Computed values

Ga<sub>5</sub>PdCo<sub>4</sub> (space group P4/mmm); DFT (r2SCAN); maximum ρλ over the transport axes 57.5 ×10⁻¹⁶ Ω m²
Ga<sub>3</sub>AuTi<sub>2</sub> (space group Imm2); DFT (r2SCAN); maximum ρλ over the transport axes 54.4 ×10⁻¹⁶ Ω m²
AuPtHf (space group P4/nmm); DFT (r2SCAN); maximum ρλ over the transport axes 26.8 ×10⁻¹⁶ Ω m²
IrFe<sub>3</sub>Nb<sub>2</sub> (space group P6<sub>3</sub>/mmc); DFT (r2SCAN); maximum ρλ over the transport axes 21.2 ×10⁻¹⁶ Ω m²
Ru<sub>4</sub>Ba<sub>2</sub>Ge<sub>3</sub>As (space group Amm2); DFT (r2SCAN); maximum ρλ over the transport axes 29.7 ×10⁻¹⁶ Ω m²
Pt<sub>7</sub>Sr<sub>3</sub>Si<sub>2</sub> (space group R-3m); DFT (r2SCAN); maximum ρλ over the transport axes 28.4 ×10⁻¹⁶ Ω m²
InZn<sub>3</sub>Ba<sub>2</sub>Ge<sub>4</sub> (space group P-4m2); DFT (r2SCAN); maximum ρλ over the transport axes 339 ×10⁻¹⁶ Ω m²
IrMnCaSi<sub>2</sub> (space group I-4m2); DFT (r2SCAN); maximum ρλ over the transport axes 22.5 ×10⁻¹⁶ Ω m²; transport spin polarization 38 %
AuIrNb<sub>2</sub> (space group P4/mmm); DFT (r2SCAN); maximum ρλ over the transport axes 16.6 ×10⁻¹⁶ Ω m²
Sr2Pt4GaSb3 (space group P-4m2); DFT (r2SCAN); maximum ρλ over the transport axes 26.8 ×10⁻¹⁶ Ω m²
GaRhO4 (space group P21/c); DFT (r2SCAN); maximum ρλ over the transport axes 292 ×10⁻¹⁶ Ω m²
TaCuGa (space group I4/mmm); DFT (r2SCAN); maximum ρλ over the transport axes 15.5 ×10⁻¹⁶ Ω m²